Q: What does r²SCAN+rVV10 give for orthorhombic CuRb2Cl4 (space group Cmce, #64)?
A: The effective DOS N_v (T = 300 K) is 3.9e+19 per cm³, the energy offset ΔE to the next same-spin valence band is 0.37 eV and the energy offset to the valence-band maximum of the other spin channel is 0.46 eV.

Task: estimate the r²SCAN+rVV10 result for RbAgNpCl6 (space group P-31c).
Answer: effective DOS N_v (T = 300 K) 4.4e+20 per cm³, energy offset ΔE to the next same-spin valence band 0.00 eV and energy offset to the valence-band maximum of the other spin channel 0.21 eV

Q: What does r2SCAN give for cubic WGdBaKO6 (space group F-43m, #216)?
A: The effective DOS N_v (T = 300 K) is 7.1e+20 per cm³, the energy offset ΔE to the next same-spin valence band is 0.00 eV and the energy offset to the valence-band maximum of the other spin channel is 0.01 eV.

Q: What does r²SCAN+U give for Y-type hexaferrite Fe6ZnBaO11?
A: The effective DOS N_v (T = 300 K) is 1.7e+20 per cm³, the energy offset ΔE to the next same-spin valence band is 0.02 eV and the energy offset to the valence-band maximum of the other spin channel is 0.50 eV.

Q: What does r²SCAN+U give for La4MnSi3O13 (space group P63)?
A: The effective DOS N_v (T = 300 K) is 1.3e+21 per cm³, the energy offset ΔE to the next same-spin valence band is 0.00 eV and the energy offset to the valence-band maximum of the other spin channel is 0.65 eV.

Task: estimate the r2SCAN result for La3EuHf4O14 (space group R-3m).
Answer: effective DOS N_v (T = 300 K) 3.6e+20 per cm³, energy offset ΔE to the next same-spin valence band 0.02 eV and energy offset to the valence-band maximum of the other spin channel 0.13 eV

Q: What does r²SCAN+U give for monoclinic NaMo2O13P3 (space group P2_1/c, #14)?
A: The effective DOS N_v (T = 300 K) is 1.5e+20 per cm³, the energy offset ΔE to the next same-spin valence band is 0.00 eV and the energy offset to the valence-band maximum of the other spin channel is 0.22 eV.

Q: What does r²SCAN+U give for monoclinic Fe3O4 (space group P2/m, #10)?
A: The effective DOS N_v (T = 300 K) is 9.4e+19 per cm³, the energy offset ΔE to the next same-spin valence band is 0.18 eV and the energy offset to the valence-band maximum of the other spin channel is 0.15 eV.